{"formula": "Zr₂AuZn", "sg": "P4/mmm", "xc": "LDA", "unit-cell volume (Z = 1) [Å³]": 71.55}
{"formula": "MgLaIrGe2", "sg": "I-4m2", "xc": "TPSS", "volume of the conventional unit cell [Å³]": 197.0, "number of formula units Z": 2, "volume per atom [Å³]": 19.70}
{"formula": "Ti₃W", "sg": "P2₁/m", "xc": "r²SCAN", "unit cell volume [Å³]": 134.5, "number of atoms in the cell": 8}
{"formula": "CaLa2SnN", "sg": "P4/mmm", "xc": "r²SCAN", "unit-cell volume (5 atoms) [Å³]": 128.4}
{"formula": "Sc₄Zr₉S₂₄", "sg": "P-3m1", "xc": "r²SCAN+rVV10", "unit cell volume (37 atoms) [Å³]": 836.9}
{"formula": "MgBeSi2P4", "sg": "I-4", "xc": "HSE", "unit cell volume (Z = 2) [Å³]": 297.8, "volume per atom [Å³]": 18.61}
{"formula": "AlGa3O6", "sg": "Cm", "xc": "MACE-MPA-0 (machine-learned potential)", "volume of the conventional unit cell [Å³]": 210.8, "number of formula units Z": 2}
{"formula": "Hf₂ZrC₃", "sg": "P-3m1", "xc": "GGA-PBEsol", "unit cell volume (Z = 1) [Å³]": 74.32}
{"formula": "Pd₆AlSb", "sg": "P4/mmm", "xc": "r²SCAN", "cell volume V (Z = 1) [Å³]": 122.7}
{"formula": "ScGaZnO₄", "sg": "R3m", "xc": "r²SCAN", "conventional cell volume (hexagonal axes) [Å³]": 236.5, "number of formula units Z": 3, "volume per atom [Å³]": 11.26}
{"formula": "Ba2ZnSbP", "sg": "P21/m", "xc": "r²SCAN+rVV10", "cell volume [Å³]": 335.9, "number of atoms in the cell": 10}
{"formula": "ordered CrW₀.₅Mo₀.₅N₂", "sg": "Pmm2", "xc": "SevenNet-0 (machine-learned potential)", "conventional cell volume [Å³]": 75.89, "number of atoms in the cell": 8, "volume per atom [Å³]": 9.486}
{"formula": "Au2Ga3Al", "sg": "Pn-3m", "xc": "r²SCAN", "unit cell volume [Å³]": 221.6, "number of atoms in the cell": 12}
{"formula": "strontium cobalt tungstate", "sg": "I4/m", "xc": "r²SCAN", "remark": "not the ground state", "conventional cell volume [Å³]": 247.0, "number of atoms in the cell": 20}
{"formula": "PbCu₂O₂", "sg": "C2/c", "xc": "SCAN", "unit cell volume (20 atoms) [Å³]": 297.8}
{"formula": "Zr6TiN8", "sg": "Fm-3m", "xc": "r²SCAN", "unit-cell volume [Å³]": 737.4, "number of formula units Z": 4}